Simulation summary

Mg₂RhGa₃ (C2/c, monoclinic) by r²SCAN -> volume of the unit cell (24 atoms) 401.0 Å³
ordered LaTe₀.₂₅Se₀.₇₅At (Cm, monoclinic) by SCAN+rVV10 -> volume of the unit cell 958.0 Å³, number of atoms in the cell 24
HfPd₂Cu (Pmmn, orthorhombic) by r²SCAN -> volume of the unit cell 122.3 Å³, number of formula units Z 2, volume per atom 15.29 Å³
ordered Mg₀.₅Cd₀.₅SnP₂ (I4̄, tetragonal) by r²SCAN -> volume of the unit cell 404.0 Å³, number of atoms in the cell 16
BaSr₃CaZn (I4/mmm, tetragonal) by DFT-LDA -> volume of the unit cell 923.4 Å³, number of formula units Z 4
YScFe₂CGe₂ (Cm, monoclinic) by GGA-PBEsol -> volume of the unit cell (Z = 2) 207.5 Å³
KAg₃Se₂ (C2/m, monoclinic) by PET-OMAD-S (machine-learned potential) -> volume of the unit cell (24 atoms) 553.5 Å³
(As₄S₅)(S₈)₃ (P1, triclinic) by r2SCAN+rVV10 -> volume of the unit cell 891.7 Å³, number of formula units Z 1, volume per atom 27.02 Å³
copper indium sulfide (Pmn2₁, orthorhombic) by r²SCAN -> volume of the unit cell 170.7 Å³, number of formula units Z 2, volume per atom 21.34 Å³
Ga5B3N7Sb (P3m1) by r2SCAN+rVV10 -> volume of the unit cell (Z = 1) 174.6 Å³, volume per atom 10.91 Å³
Sb₂SSe₂ (C2/m, monoclinic) by r2SCAN+D3(BJ) -> volume of the unit cell (Z = 2) 260.4 Å³, volume per atom 26.04 Å³
PdPtCuZn (I4/mmm, tetragonal) by r2SCAN+rVV10 -> volume of the unit cell 214.9 Å³, number of atoms in the cell 16, volume per atom 13.43 Å³
In₃As₂Sb (P3m1, trigonal) by GGA-PBE -> volume of the unit cell (6 atoms) 191.3 Å³
K₂SrZn₂S₄ (C2/m, monoclinic) by r²SCAN -> volume of the unit cell 459.9 Å³, number of formula units Z 2
Ga₃SbS₄ (I4/mmm, tetragonal) by GGA-PBEsol -> volume of the unit cell (16 atoms) 307.8 Å³
Li₅Cu₂Ge₂ (P3̄m1, trigonal) by r²SCAN -> volume of the unit cell (9 atoms) 123.9 Å³, volume per atom 13.77 Å³